crystal, symmetry, functional, result
Ba2Ir2In, "C2/c, #15", r2SCAN meta-GGA, energy above hull 80 meV/atom; cohesive energy 4.51 eV/atom; states at Fermi level 0.47 per eV per atom; unenhanced Sommerfeld coefficient 5.55 mJ/(mol K²); density 9.45 g/cm³; formation energy with spin-orbit coupling -0.351 eV/atom
Ta3V7Si6, "P-62m, #189", r2SCAN meta-GGA, energy above hull 21 meV/atom; cohesive energy 5.91 eV/atom; states at Fermi level 0.54 per eV per atom; unenhanced Sommerfeld coefficient 20.2 mJ/(mol K²); density 7.97 g/cm³; formation energy with spin-orbit coupling -0.627 eV/atom
CrFe2As6, P2/m, r2SCAN meta-GGA, energy above hull 20 meV/atom; cohesive energy 3.50 eV/atom; states at Fermi level 0.27 per eV per atom; unenhanced Sommerfeld coefficient 5.85 mJ/(mol K²); density 7.06 g/cm³
AgBiTeO6, "P-31c, #163", r2SCAN meta-GGA, energy above hull 99 meV/atom; cohesive energy 3.52 eV/atom; states at Fermi level 0.10 per eV per atom; unenhanced Sommerfeld coefficient 2.16 mJ/(mol K²); density 7.02 g/cm³; formation energy with spin-orbit coupling -0.745 eV/atom